Computed values

Formula, Space group, Method, Result
SnAlMg₁₄, "P6̄m2, #187", r2SCAN, equilibrium crystal shape (ECS) elongation 1; degree of flatness of the equilibrium particle shape 1.21; area fraction of the dominant facet family in the Wulff shape 44 %; Wulff-averaged surface energy 0.62 J m-2; formation energy of a 5 nm nanoparticle 0.100 eV/atom; sphericity of the Wulff shape 0.92
tribarium silicate, "I4/mcm, #140", r2SCAN, equilibrium crystal shape (ECS) elongation 1.054; degree of flatness of the equilibrium particle shape 1; area fraction of the dominant facet family in the Wulff shape 54 %; Wulff-averaged surface energy 0.79 J m-2; formation energy of a 5 nm nanoparticle -3.050 eV/atom; sphericity of the Wulff shape 0.93
Nb₃B₂, "P4/mbm, #127", r²SCAN+rVV10, equilibrium crystal shape (ECS) elongation 1; degree of flatness of the equilibrium particle shape 1.04; area fraction of the dominant facet family in the Wulff shape 34 %; Wulff-averaged surface energy 3.45 J m-2; formation energy of a 5 nm nanoparticle -0.389 eV/atom; sphericity of the Wulff shape 0.97
FeZn, P4/mmm, r2SCAN, equilibrium crystal shape (ECS) elongation 1.07; degree of flatness of the equilibrium particle shape 1; Wulff-averaged surface energy 1.824 J m-2; formation energy of a 5 nm nanoparticle 0.170 eV/atom; sphericity of the Wulff shape 0.95
InZr₄C₂, "Cmcm, #63", r2SCAN, equilibrium crystal shape (ECS) elongation 1.01; degree of flatness of the equilibrium particle shape 1.009; area fraction of the dominant facet family in the Wulff shape 42 %; Wulff-averaged surface energy 1.75 J m-2; formation energy of a 5 nm nanoparticle -0.457 eV/atom; sphericity of the Wulff shape 0.91
Nb₈EuO₁₄, "Pbam, #55", r2SCAN, equilibrium crystal shape (ECS) elongation 1; degree of flatness of the equilibrium particle shape 1.14; area fraction of the dominant facet family in the Wulff shape 34 %; Wulff-averaged surface energy 1.464 J m-2; formation energy of a 5 nm nanoparticle -2.618 eV/atom; sphericity of the Wulff shape 0.94
BiCdMn, "P4/nmm, #129", r2SCAN, equilibrium crystal shape (ECS) elongation 1; degree of flatness of the equilibrium particle shape 1.47; area fraction of the dominant facet family in the Wulff shape 37 %; Wulff-averaged surface energy 0.47 J m-2; formation energy of a 5 nm nanoparticle 0.108 eV/atom; sphericity of the Wulff shape 0.91